Li3Co4O8 (R-3m)
functional: r2SCAN + spin-orbit coupling
MAE/V: 0.50 MJ/m³
magnetocrystalline anisotropy energy: 0.40 meV per magnetic atom

BaCoN3 (Cmcm)
functional: r2SCAN + spin-orbit coupling
MAE/V: 0.11 MJ/m³
magnetocrystalline anisotropy energy: 0.053 meV per magnetic atom

TlSr2RuO6 (C2/m)
functional: r2SCAN + spin-orbit coupling
MAE/V: 0.087 MJ/m³
magnetocrystalline anisotropy energy: 0.074 meV per magnetic atom

CoRh3Zn2 (P4/mmm)
functional: r2SCAN + spin-orbit coupling
MAE/V: 0.19 MJ/m³
magnetocrystalline anisotropy energy: 0.093 meV per magnetic atom
magnetic hardness parameter: 0.83
theoretical maximum energy product: 69 kJ/m³
spin magnetization: 0.59 T

V4ZnAl (P4/mmm)
functional: r2SCAN + spin-orbit coupling
MAE/V: -0.18 MJ/m³
magnetocrystalline anisotropy energy: -0.047 meV per magnetic atom

MnFe6Ge6 (Immm)
functional: r2SCAN + spin-orbit coupling
MAE/V: 0.76 MJ/m³
magnetocrystalline anisotropy energy: 0.12 meV per magnetic atom
anisotropy field: 1.7 T
magnetic hardness parameter: 0.86
theoretical maximum energy product: 255 kJ/m³
spin magnetization: 1.13 T

BaCrPdAs2 (I-4m2)
functional: r2SCAN + spin-orbit coupling
MAE/V: 0.59 MJ/m³
magnetocrystalline anisotropy energy: 0.41 meV per magnetic atom

Sr2InRuO6 (Fm-3m)
functional: r2SCAN + spin-orbit coupling
MAE/V: 0.16 MJ/m³
magnetocrystalline anisotropy energy: 0.14 meV per magnetic atom

Nb4FeNi (P4/mcc)
functional: r2SCAN + spin-orbit coupling
MAE/V: -0.99 MJ/m³
magnetocrystalline anisotropy energy: -0.58 meV per magnetic atom
spin magnetization: 0.11 T

NaMnO2 (Pmmn)
functional: r2SCAN + spin-orbit coupling
MAE/V: 2.24 MJ/m³
magnetocrystalline anisotropy energy: 0.60 meV per magnetic atom

Tl2SrCrCl6 (P-1)
functional: r2SCAN + spin-orbit coupling
MAE/V: 0.22 MJ/m³
magnetocrystalline anisotropy energy: 0.38 meV per magnetic atom
spin magnetization: 0.17 T

Y2CoGe2 (C2/m)
functional: r2SCAN + spin-orbit coupling
MAE/V: 0.17 MJ/m³
magnetocrystalline anisotropy energy: 0.10 meV per magnetic atom
spin magnetization: 0.06 T

Mn2HfTe4 (C2/m)
functional: r2SCAN + spin-orbit coupling
MAE/V: 1.61 MJ/m³
magnetocrystalline anisotropy energy: 0.95 meV per magnetic atom

FeRhPt2 (P4/mmm)
functional: r2SCAN + spin-orbit coupling
MAE/V: 5.23 MJ/m³
magnetocrystalline anisotropy energy: 1.9 meV per magnetic atom
anisotropy field: 14 T
magnetic hardness parameter: 2.70
theoretical maximum energy product: 179 kJ/m³
spin magnetization: 0.95 T

VMn5Co6 (Cmmm)
functional: r2SCAN + spin-orbit coupling
MAE/V: 0.068 MJ/m³
magnetocrystalline anisotropy energy: 0.0049 meV per magnetic atom
anisotropy field: 0.092 T
magnetic hardness parameter: 0.16
theoretical maximum energy product: 128 kJ/m³
spin magnetization: 1.84 T

Y2MnAuC (P4/mmm)
functional: r2SCAN + spin-orbit coupling
MAE/V: -2.77 MJ/m³
magnetocrystalline anisotropy energy: -1.7 meV per magnetic atom

ScTa4Mn5 (P4/mmm)
functional: r2SCAN + spin-orbit coupling
MAE/V: -4.04 MJ/m³
magnetocrystalline anisotropy energy: -1.9 meV per magnetic atom
spin magnetization: 0.37 T

VS2 (P6_3/mmc)
functional: r2SCAN + spin-orbit coupling
MAE/V: -0.26 MJ/m³
magnetocrystalline anisotropy energy: -0.084 meV per magnetic atom
spin magnetization: 0.20 T

FeIr4CuGa2 (P4/mmm)
functional: r2SCAN + spin-orbit coupling
MAE/V: -5.36 MJ/m³
magnetocrystalline anisotropy energy: -3.6 meV per magnetic atom
spin magnetization: 0.48 T

LiMn(HPO4)2 (P2_12_12)
functional: r2SCAN + spin-orbit coupling
MAE/V: 0.64 MJ/m³
magnetocrystalline anisotropy energy: 0.57 meV per magnetic atom
anisotropy field: 4.9 T
magnetic hardness parameter: 2.72
theoretical maximum energy product: 22 kJ/m³
spin magnetization: 0.33 T

Co3Ni2Ir4 (C2/m)
functional: r2SCAN + spin-orbit coupling
MAE/V: 7.12 MJ/m³
magnetocrystalline anisotropy energy: 1.0 meV per magnetic atom
anisotropy field: 19 T
magnetic hardness parameter: 3.12
theoretical maximum energy product: 183 kJ/m³
spin magnetization: 0.96 T

Fe6CoGe (P4/mmm)
functional: r2SCAN + spin-orbit coupling
MAE/V: 0.36 MJ/m³
magnetocrystalline anisotropy energy: 0.030 meV per magnetic atom
anisotropy field: 0.41 T
magnetic hardness parameter: 0.31
theoretical maximum energy product: 579 kJ/m³
spin magnetization: 2.18 T

LiAg3Mn2O6 (C2/m)
functional: r2SCAN + spin-orbit coupling
MAE/V: 0.0045 MJ/m³
magnetocrystalline anisotropy energy: 0.0019 meV per magnetic atom

CrMn2Rh (P4/mmm)
functional: r2SCAN + spin-orbit coupling
MAE/V: -0.77 MJ/m³
magnetocrystalline anisotropy energy: -0.090 meV per magnetic atom
spin magnetization: 1.05 T